Simulation summary

At the GGA-PBEsol level, B2 ZnY shows a mean linear thermal expansion coefficient at 300 K of 12.02 10⁻⁶/K, a mean Grüneisen parameter at 300 K of 1.258, a heat capacity at constant pressure at 300 K of 50.62 J/(mol K) and an entropy at 298.15 K of 84.08 J/(mol K).

At the PBEsol, harmonic, at constant volume level, triclinic Si4O13P2 (space group P-1, triclinic) shows a harmonic heat capacity at 298 K by PBEsol of 283 J/(mol K).

At the PET-OMAD-S (machine-learned potential) level, 2H delafossite InCuO2 shows a lowest optical phonon at the zone centre (negative if imaginary) of 30.18 cm⁻¹, a mean linear thermal expansion coefficient at 300 K of 2.363 10⁻⁶/K, a thermal expansion coefficient across the c axis at 300 K of -2.429 10⁻⁶/K, a thermal expansion coefficient along the c axis at 300 K of 11.95 10⁻⁶/K, a mean Grüneisen parameter at 300 K of 0.361 and a heat capacity at constant pressure at 300 K of 80.96 J/(mol K).

According to a learned potential, harmonic, at constant volume, on a structure that the potential relaxed and DFT didn't, hexagonal V3PTe3 (space group P63/m, hexagonal) (element: Te) has a harmonic heat capacity at 298 K by a learned potential of 160.3 J/(mol K).

According to r2SCAN, harmonic, monoclinic Pt2AcRa (space group P21/m, monoclinic) has a ratio of the lowest phonon gap's upper edge to its lower (1 if there is no gap) by r2SCAN of 1, a zero-point energy by r2SCAN of 12.4 meV per atom and a vibrational entropy at 298 K by r2SCAN of 219.2 J/(mol K).

According to PBEsol, quasi-harmonic to first order, at constant pressure, cubic RhKCs2F6 (space group Fm-3m, cubic) has a heat capacity at constant pressure at 300 K by PBEsol of 232 J/(mol K).

According to PET-OMAD-S (machine-learned potential), α-Zr (space group P63/mmc) (at 4.5 GPa) has a lowest optical phonon at the zone centre (negative if imaginary) of 58.01 cm⁻¹, a mean linear thermal expansion coefficient at 300 K of 6.229 10⁻⁶/K, a mean Grüneisen parameter at 300 K of 1.018, a heat capacity at constant pressure at 300 K of 24.17 J/(mol K) and an entropy at 298.15 K of 38.23 J/(mol K). Experimentally, Zr (P63/mmc) at ambient pressure has a Grüneisen parameter of 1.09 and a standard entropy of 39 J/(mol K) (298 K). Experimentally, Zr (hcp, P63/mmc) at ambient pressure has a linear thermal expansion coefficient of 5.9 10⁻⁶/K (293 to 313 K) and a heat capacity of 25.6 J/(mol K) (293 K).

At the GGA-PBEsol level, rock-salt NaI shows a mean linear thermal expansion coefficient at 300 K of 41.02 10⁻⁶/K, a mean Grüneisen parameter at 300 K of 1.741, a heat capacity at constant pressure at 300 K of 52.08 J/(mol K) and an entropy at 298.15 K of 97.18 J/(mol K). As measured, it has a linear thermal expansion coefficient of 48 10⁻⁶/K (NaCl type), a Grüneisen parameter of 1.71 (NaCl structure, from thermal data), a heat capacity of 52.5 J/(mol K) (cubic, single crystal) and a standard entropy of 98.5 J/(mol K) (298 K).

At the GGA-PBEsol level, WC-type MoC shows a lowest optical phonon at the zone centre (negative if imaginary) of 545.9 cm⁻¹, a mean linear thermal expansion coefficient at 300 K of 3.743 10⁻⁶/K, a thermal expansion coefficient across the c axis at 300 K of 3.880 10⁻⁶/K, a thermal expansion coefficient along the c axis at 300 K of 3.468 10⁻⁶/K, a mean Grüneisen parameter at 300 K of 1.473 and a heat capacity at constant pressure at 300 K of 34.82 J/(mol K). In the lab, MoC (phase not stated) shows a linear thermal expansion coefficient of 5.67 10⁻⁶/K (298 to 1273 K), a linear thermal expansion coefficient of 5.95 10⁻⁶/K (273 to 1073 K) and a heat capacity of 8.99 cal/(mol K) (298 K).

According to r2SCAN, quasi-harmonic to first order, at constant pressure, Th3Si2 (space group P4/mbm) has a heat capacity at constant pressure at 300 K by r2SCAN of 122.0 J/(mol K).

According to r2SCAN, quasi-harmonic to first order, at constant pressure, with the electrons' part, if any, rhombohedral TiNa2TeO6 (space group R3, rhombohedral) has a heat capacity at constant pressure at 300 K by r2SCAN of 192 J/(mol K).

According to r2SCAN, harmonic, at constant volume, SmAlO3 (space group Pnma) has a harmonic heat capacity at 298 K by r2SCAN of 91.0 J/(mol K).

At the GGA-PBEsol level, CsCl-type InRh (space group Pm-3m, cubic) shows a mean linear thermal expansion coefficient at 300 K of 11.30 10⁻⁶/K, a mean Grüneisen parameter at 300 K of 2.382, a heat capacity at constant pressure at 300 K of 49.84 J/(mol K) and an entropy at 298.15 K of 74.48 J/(mol K).

According to PET-OMat, harmonic (on a structure that the potential relaxed and DFT didn't), tetragonal CoNa2H5 (space group P4/mmm, tetragonal) has a ratio of the lowest phonon gap's upper edge to its lower (1 if there is no gap) by a learned potential of 1.04, a zero-point energy by a learned potential of 127.7 meV per atom, a vibrational entropy at 298 K by a learned potential of 128.0 J/(mol K) and a harmonic heat capacity at 298 K by a learned potential of 111.2 J/(mol K).

According to PBEsol, harmonic, MgHfO3 (space group R3c) has a ratio of the lowest phonon gap's upper edge to its lower (1 if there is no gap) by PBEsol of 1.33, a zero-point energy by PBEsol of 66.6 meV per atom, a vibrational entropy at 298 K by PBEsol of 91.5 J/(mol K) and a harmonic heat capacity at 298 K by PBEsol of 95.5 J/(mol K).

At the PBEsol, quasi-harmonic to first order, at constant pressure level, Ti2CS MAX phase shows a heat capacity at constant pressure at 300 K by PBEsol of 78.4 J/(mol K).

At the GGA-PBEsol level, cubic Al2CuCo (space group Fm-3m, cubic) shows a lowest optical phonon at the zone centre (negative if imaginary) of 158.8 cm⁻¹, a mean linear thermal expansion coefficient at 300 K of 12.83 10⁻⁶/K, a mean Grüneisen parameter at 300 K of 1.976, a heat capacity at constant pressure at 300 K of 93.00 J/(mol K) and an entropy at 298.15 K of 107.96 J/(mol K).

According to GGA-PBEsol, calcite LuBO3 (space group R-3c, rhombohedral) has a lowest optical phonon at the zone centre (negative if imaginary) of 97.52 cm⁻¹, a mean linear thermal expansion coefficient at 300 K of 2.197 10⁻⁶/K, a mean Grüneisen parameter at 300 K of 0.404, a heat capacity at constant pressure at 300 K of 82.50 J/(mol K) and an entropy at 298.15 K of 90.25 J/(mol K). When it is measured, the linear thermal expansion coefficient is 1.5 10⁻⁶/K (calcite, along a).

At the PBEsol, harmonic level, cubic Ca3AsCl3 (space group Pm-3m, cubic) shows a ratio of the lowest phonon gap's upper edge to its lower (1 if there is no gap) by PBEsol of 1.07, a zero-point energy by PBEsol of 27.8 meV per atom and a vibrational entropy at 298 K by PBEsol of 252.7 J/(mol K).

At the PBEsol, harmonic level, RbCdP (space group P-6m2) (element: Rb) shows a ratio of the lowest phonon gap's upper edge to its lower (1 if there is no gap) by PBEsol of 1.92, a zero-point energy by PBEsol of 23.8 meV per atom, a vibrational entropy at 298 K by PBEsol of 129.9 J/(mol K), a mean frequency of Rb's vibrations by PBEsol of 69 cm⁻¹, a mean force constant of Rb by PBEsol of 25 N/m and a root-mean-square displacement of Rb along one axis at 0 K by PBEsol of 0.0555 Å.

According to PET-OMAD-S (machine-learned potential), tetragonal ordered Sn0.25Si0.75 (space group P-4m2, tetragonal) has a mean linear thermal expansion coefficient at 300 K of 3.003 10⁻⁶/K, a mean Grüneisen parameter at 300 K of 0.419, a heat capacity at constant pressure at 300 K of 21.46 J/(mol K) and an entropy at 298.15 K of 26.49 J/(mol K).

At the a learned potential, harmonic, at constant volume, on a structure that the potential relaxed and DFT didn't level, orthorhombic HfMgGe (space group Pnma, orthorhombic) (element: Ge) shows a harmonic heat capacity at 298 K by a learned potential of 69.3 J/(mol K).

At the GGA-PBEsol level, trigonal PtK2C2 (space group P-3m1, trigonal) shows a lowest optical phonon at the zone centre (negative if imaginary) of 54.40 cm⁻¹, a mean linear thermal expansion coefficient at 300 K of 20.73 10⁻⁶/K, a thermal expansion coefficient across the c axis at 300 K of 34.71 10⁻⁶/K, a thermal expansion coefficient along the c axis at 300 K of -7.239 10⁻⁶/K, a mean Grüneisen parameter at 300 K of 1.208 and a heat capacity at constant pressure at 300 K of 105.25 J/(mol K).

According to a learned potential, quasi-harmonic to first order, at constant pressure, on a structure that the potential relaxed and DFT didn't, orthorhombic AuPdV (space group Pnma, orthorhombic) has a heat capacity at constant pressure at 300 K by a learned potential of 72.6 J/(mol K).

At the PET-OMAD-S (machine-learned potential) level, AgGaTe2 (space group I-42d) shows a mean linear thermal expansion coefficient at 300 K of 8.538 10⁻⁶/K, a mean Grüneisen parameter at 300 K of 0.882, a heat capacity at constant pressure at 300 K of 97.24 J/(mol K) and an entropy at 298.15 K of 178.04 J/(mol K). Measurements on it find a linear thermal expansion coefficient of 4.2 10⁻⁶/K and a standard entropy of 186.8 J/(mol K) (298 K, EMF).

According to a learned potential, quasi-harmonic to first order, at constant pressure, on a structure that the potential relaxed and DFT didn't, Cu4AsP (space group P4/mmm) has a heat capacity at constant pressure at 300 K by a learned potential of 144.6 J/(mol K).

According to GGA-PBEsol, MoPt2-type Pt2V has a lowest optical phonon at the zone centre (negative if imaginary) of 109.7 cm⁻¹, a mean linear thermal expansion coefficient at 300 K of 7.882 10⁻⁶/K, a mean Grüneisen parameter at 300 K of 2.341, a heat capacity at constant pressure at 300 K of 73.56 J/(mol K) and an entropy at 298.15 K of 103.23 J/(mol K).

At the GGA-PBEsol level, tetragonal Ni2CaGe2 (space group I4/mmm, tetragonal) shows a lowest optical phonon at the zone centre (negative if imaginary) of 79.17 cm⁻¹, a mean linear thermal expansion coefficient at 300 K of 14.69 10⁻⁶/K, a mean Grüneisen parameter at 300 K of 1.772, a heat capacity at constant pressure at 300 K of 121.70 J/(mol K) and an entropy at 298.15 K of 165.05 J/(mol K).

At the r2SCAN, quasi-harmonic to first order, at constant pressure level, La2Zr2O7 (space group Fd-3m) shows a heat capacity at constant pressure at 300 K by r2SCAN of 228 J/(mol K).

According to r2SCAN, harmonic, trigonal MoVNaO6 (space group P3, trigonal) has a ratio of the lowest phonon gap's upper edge to its lower (1 if there is no gap) by r2SCAN of 1.02, a zero-point energy by r2SCAN of 73.2 meV per atom and a vibrational entropy at 298 K by r2SCAN of 172.8 J/(mol K).

At the PBEsol+DMFT at 600 K with a fixed double counting level, cubic GaNiV6 (space group Pm-3, cubic) (double counting: fixed, kelvin: 600) shows a magnetic ions' share of the states at the poorer edge of the gap by DMFT, taken as 0 if there is no gap or a wide band sets it of 0.0 % and an electronic heat capacity coefficient by DMFT of 59.2 mJ/(mol K²).

At the PBEsol, quasi-harmonic to first order, at constant pressure level, hexagonal AlTi2B2 (space group P-6m2, hexagonal) shows a heat capacity at constant pressure at 300 K by PBEsol of 90.0 J/(mol K).